Simulation summary

With r2SCAN, we obtain for Np2Tc3Ge4 in P21/c a magnetic moment at the Np site of 3.51 μ_B.

Calculations on Y3FeZn in C2/m with r2SCAN yield a magnetic moment at the Fe site of 2.50 μ_B.

With r2SCAN+U+rVV10, we obtain for RbPbMn₂Br₈ in #147 a magnetic moment at the Pb site of -0.09 μ_B and a magnetic moment at the Mn site of 4.31 μ_B.

With r2SCAN+U, we obtain for NpCl₄ in #141 a magnetic moment at the Np site of 2.89 μ_B and a magnetic moment at the Cl site of -0.03 μ_B.

Calculations on CsNi(CO3)2 in C2/c with r2SCAN+U yield a magnetic moment at the Ni site of 1.64 μ_B.

When Yb2O2Se (P-3m1) is measured, the ordered moment is 1.6 μB (for Yb, 1.5 K). With r2SCAN, we obtain for Yb2O2Se in P-3m1 a magnetic moment at the Yb site of 0.82 μ_B, a magnetic moment at the O site of 0.04 μ_B and a magnetic moment at the Se site of 0.07 μ_B.

With r2SCAN, we obtain for GdThPd2 in Amm2 a magnetic moment at the Gd site of 7.13 μ_B and a magnetic moment at the Th site of 0.04 μ_B.

With r2SCAN, we obtain for Ti₂Mn₂Fe₂GaAl in #115 a magnetic moment at the Mn site of 3.29 μ_B, a magnetic moment at the Fe site of 2.38 μ_B, a magnetic moment at the Ga site of -0.06 μ_B and a magnetic moment at the Al site of -0.08 μ_B.